PBEsol run on TaGe (Fdd2) finished: conventional cell volume (Z = 8) = 279.9 Å³